Computed values

Task: estimate the r²SCAN+SOC result for PdAsO4 (I41md).
Answer: density of states within about 0.4 eV of the Fermi level 0.326 states/eV per atom

Task: estimate the r²SCAN with HSE06 band edges result for YSn3 on BeTe(001) (remark: this method failed its lab check).
Answer: electron barrier 1.36 eV and hole barrier 1.04 eV

Q: What does r²SCAN+rVV10 give for monoclinic Cu2InGaTe2Se2 (C2) (calculated at 300 K)?
A: The frequency below which heat is carried in 100 nm grains (50%) is 41 cm-1 and the frequency below which heat is carried in 100 nm grains (90%) is 88 cm-1.

Task: estimate the r²SCAN result for Ca8InGa2 (Immm).
Answer: resistivity times mean free path along worst axis 85.5 ×10⁻¹⁶ Ω m² and spin polarisation of current 15 %

Task: estimate the r²SCAN+U result for CaW2O6 (C2/m).
Answer: shear modulus 47.8 GPa, Young's modulus 125 GPa, Poisson ratio 0.31, density 7.02 g/cm³, hydrostatic bulk modulus 93.6 GPa and universal anisotropy index 1.1

Task: estimate the HSE06+SOC result for tetragonal Tl2CdSnTe4 (I-42m).
Answer: undoped Seebeck coefficient (600 K) -167 μV/K and undoped Seebeck coefficient (900 K) -123 μV/K

Q: What does r²SCAN give for orthorhombic LaNi (Cmcm)?
A: The plasma energy is 4.5 eV, the root mean square Fermi speed is 0.47 ×10⁶ m/s, the states of both spins at Fermi level is 0.79 per eV per atom, the electron phonon coupling lambda is 0.74, the transport electron phonon coupling is 0.73 and the phonon energy below which half of the transport coupling lies is 8.1 meV.

Q: What does GGA-PBEsol give for monoclinic Na2Ga2TeSe3 (C2)?
A: The lowest optical phonon at the zone centre (negative if imaginary) is 41.33 cm⁻¹, the mean electronic relative permittivity is 6.015 and the long-wavelength refractive index (mean over directions) is 2.453.

Q: What does PBEsol+U give for rhombohedral CdTiO3 (cadmium titanate) (R3c)?
A: The theoretical band gap is 2.52 eV.
Measurements on CdTiO3 (phase not stated) find a band gap of 2.8 eV.

Task: estimate the r²SCAN result for orthorhombic BaAg3Sn (Imma).
Answer: states at the Fermi level 0.37 per eV per atom

Task: estimate the r²SCAN+D3(BJ) result for a freestanding sheet of rhombohedral Li2TeI6 (R-3) (2-layer-thick film) (remark: doubtful).
Answer: electron effective mass 1.84 m_e

Q: What does r²SCAN+rVV10 give for rhombohedral AuNiTe2 (R-3m) (in the unit cell of AgNiTe2)?
A: The theoretical band gap is 0.00 eV.